OsTe2 (space group Pa-3, No. 205)
functional: PBEsol, quasi-harmonic to first order, at constant pressure, with the electrons' part, if any
C_p at 300 K (PBEsol): 72.0 J/(mol K)

La3BiS2 (space group P-3m1)
functional: r2SCAN+rVV10
hull distance: 58 meV atom⁻¹
cohesive energy per atom: 5.59 eV/atom
D(E_F): 0.43 per eV per atom
unenhanced Sommerfeld coefficient γ: 6.12 mJ/(mol K²)
D_calc: 6.67 g/cm3
ΔE_f with SOC: -2.019 eV/atom

La2Ir12P7 (space group P-6, No. 174)
functional: DFT (r2SCAN)
hull distance: 78 meV atom⁻¹
cohesive energy per atom: 6.26 eV/atom
D(E_F): 0.55 per eV per atom
unenhanced Sommerfeld coefficient γ: 27.1 mJ/(mol K²)
D_calc: 14.49 g/cm3
ΔE_f with SOC: -0.652 eV/atom

Cs4TlPb3F12 (space group Im-3m, No. 229)
functional: DFT (r2SCAN)
hull distance: 43 meV atom⁻¹
cohesive energy per atom: 3.79 eV/atom
D(E_F): 0.17 per eV per atom
unenhanced Sommerfeld coefficient γ: 7.8 mJ/(mol K²)
D_calc: 5.94 g/cm3
ΔE_f with SOC: -2.539 eV/atom